[r2SCAN meta-GGA] MgMnS2 (R3m, #160): ratio of bulk to shear moduli (K/G) = 3.08, longitudinal sound velocity vL = 5.67 km s⁻¹, shear wave velocity = 2.70 km s⁻¹, average sound speed v_avg = 3.04 km s⁻¹, T_Debye = 322 K, minimum phonon thermal conductivity = 0.78 W m⁻¹ K⁻¹
[r2SCAN meta-GGA] ZrFe5Al7 (Imm2, #44) (remark: metallic, and in good metals electrons carry most of the heat): ratio of bulk to shear moduli (K/G) = 1.41, longitudinal sound velocity vL = 7.00 km s⁻¹, shear wave velocity = 4.23 km s⁻¹, average sound speed v_avg = 4.67 km s⁻¹, T_Debye = 577 K, minimum phonon thermal conductivity = 1.5 W m⁻¹ K⁻¹
[r2SCAN meta-GGA] ScZrCu4Al2 (P4/mmm, #123) (remark: metallic, and in good metals electrons carry most of the heat): ratio of bulk to shear moduli (K/G) = 2.19, longitudinal sound velocity vL = 5.78 km s⁻¹, shear wave velocity = 3.08 km s⁻¹, average sound speed v_avg = 3.44 km s⁻¹, T_Debye = 418 K, minimum phonon thermal conductivity = 1.1 W m⁻¹ K⁻¹
[r2SCAN meta-GGA] Ca2LaNiPt8 (R-3m) (remark: metallic, and in good metals electrons carry most of the heat): ratio of bulk to shear moduli (K/G) = 2.36, longitudinal sound velocity vL = 4.19 km s⁻¹, shear wave velocity = 2.18 km s⁻¹, average sound speed v_avg = 2.44 km s⁻¹, T_Debye = 277 K, minimum phonon thermal conductivity = 0.69 W m⁻¹ K⁻¹
[r2SCAN meta-GGA] La5Pt2O12 (C2/m): ratio of bulk to shear moduli (K/G) = 2.61, longitudinal sound velocity vL = 5.36 km s⁻¹, shear wave velocity = 2.70 km s⁻¹, average sound speed v_avg = 3.03 km s⁻¹, T_Debye = 362 K, minimum phonon thermal conductivity = 0.96 W m⁻¹ K⁻¹
[r2SCAN meta-GGA] Ca2CuIrO6 (P-1, #2): ratio of bulk to shear moduli (K/G) = 2.63, longitudinal sound velocity vL = 5.44 km s⁻¹, shear wave velocity = 2.73 km s⁻¹, average sound speed v_avg = 3.06 km s⁻¹, T_Debye = 403 K, minimum phonon thermal conductivity = 1.2 W m⁻¹ K⁻¹
[r2SCAN meta-GGA] SrCuZnF6 (C2, #5): ratio of bulk to shear moduli (K/G) = 2.28, longitudinal sound velocity vL = 4.51 km s⁻¹, shear wave velocity = 2.37 km s⁻¹, average sound speed v_avg = 2.65 km s⁻¹, T_Debye = 330 K, minimum phonon thermal conductivity = 0.90 W m⁻¹ K⁻¹
[r²SCAN+U] BaMnV2O8 (C2/m): ratio of bulk to shear moduli (K/G) = 1.66, longitudinal sound velocity vL = 5.15 km s⁻¹, shear wave velocity = 2.98 km s⁻¹, average sound speed v_avg = 3.31 km s⁻¹, T_Debye = 403 K, minimum phonon thermal conductivity = 1.0 W m⁻¹ K⁻¹
[r²SCAN+rVV10] Y4SiSbTe2 (P2/m, #10) (remark: metallic, and in good metals electrons carry most of the heat): ratio of bulk to shear moduli (K/G) = 1.58, longitudinal sound velocity vL = 4.68 km s⁻¹, shear wave velocity = 2.75 km s⁻¹, average sound speed v_avg = 3.05 km s⁻¹, T_Debye = 297 K, minimum phonon thermal conductivity = 0.61 W m⁻¹ K⁻¹
[r²SCAN+U+rVV10] MnGeBr4 (C2/m, #12): ratio of bulk to shear moduli (K/G) = 1.92, longitudinal sound velocity vL = 2.82 km s⁻¹, shear wave velocity = 1.57 km s⁻¹, average sound speed v_avg = 1.75 km s⁻¹, T_Debye = 171 K, minimum phonon thermal conductivity = 0.36 W m⁻¹ K⁻¹
[r²SCAN+rVV10] Rb2SnTe5 (I4/mcm, #140): ratio of bulk to shear moduli (K/G) = 1.68, longitudinal sound velocity vL = 2.61 km s⁻¹, shear wave velocity = 1.50 km s⁻¹, average sound speed v_avg = 1.67 km s⁻¹, T_Debye = 150 K, minimum phonon thermal conductivity = 0.28 W m⁻¹ K⁻¹
[r2SCAN meta-GGA] Sc4SeS2 (R-3m) (remark: metallic, and in good metals electrons carry most of the heat): ratio of bulk to shear moduli (K/G) = 1.83, longitudinal sound velocity vL = 6.22 km s⁻¹, shear wave velocity = 3.50 km s⁻¹, average sound speed v_avg = 3.89 km s⁻¹, T_Debye = 428 K, minimum phonon thermal conductivity = 1.0 W m⁻¹ K⁻¹
[r2SCAN meta-GGA] BaCuSi3 (I4mm) (remark: metallic, and in good metals electrons carry most of the heat): ratio of bulk to shear moduli (K/G) = 1.36, longitudinal sound velocity vL = 5.37 km s⁻¹, shear wave velocity = 3.27 km s⁻¹, average sound speed v_avg = 3.62 km s⁻¹, T_Debye = 401 K, minimum phonon thermal conductivity = 0.92 W m⁻¹ K⁻¹
[r2SCAN meta-GGA] HfZrMn4 (P63mc) (remark: metallic, and in good metals electrons carry most of the heat): ratio of bulk to shear moduli (K/G) = 1.04, longitudinal sound velocity vL = 4.92 km s⁻¹, shear wave velocity = 3.19 km s⁻¹, average sound speed v_avg = 3.50 km s⁻¹, T_Debye = 412 K, minimum phonon thermal conductivity = 0.98 W m⁻¹ K⁻¹
[r2SCAN meta-GGA] Sr2Cu3AgP4 (P-4m2) (remark: metallic, and in good metals electrons carry most of the heat): ratio of bulk to shear moduli (K/G) = 2.42, longitudinal sound velocity vL = 4.97 km s⁻¹, shear wave velocity = 2.57 km s⁻¹, average sound speed v_avg = 2.87 km s⁻¹, T_Debye = 329 K, minimum phonon thermal conductivity = 0.83 W m⁻¹ K⁻¹
[r2SCAN meta-GGA] Mg5ZnN4 (Pmmn, #59): ratio of bulk to shear moduli (K/G) = 1.83, longitudinal sound velocity vL = 7.99 km s⁻¹, shear wave velocity = 4.50 km s⁻¹, average sound speed v_avg = 5.00 km s⁻¹, T_Debye = 648 K, minimum phonon thermal conductivity = 1.8 W m⁻¹ K⁻¹